Calculated properties

Formula & Symmetry & Case & Functional & Remark & Result \\
\hline
fergusonite YNbO4 & C2/c & Cl on O's site, site 8f at 0.16 0.29 0.66 & r2SCAN with HSE06 band edges & further charges may be stable & transition level ε(+1/0) measured from the VBM 3.82 eV; transition level ε(+1/0) measured down from the CBM 1.42 eV \\
orthorhombic ordered CdSe$_{0.5}$S$_{0.5}$ & No. 33 & - & HSE06 & - & calculated E$_{g}$^dir 1.89 eV \\
cubic Mg$_{7}$Sn & No. 225 & +1% (001) biaxial strain & PET-MAD-S 1.6 (machine-learned potential) & - & energy difference ΔE with respect to the unstrained lattice 0.762 meV atom⁻¹; average of the two in-plane principal stresses (tension taken as positive) 0.514 GPa \\
monoclinic CuGaSn$_{3}$O$_{8}$ & No. 8 & neutral V$_{\mathrm{Sn}}$ (site 1 of 2), vs. pure elements, 26 atoms/cell & SevenNet-0 (machine-learned potential) & - & defect formation energy 5.1 eV \\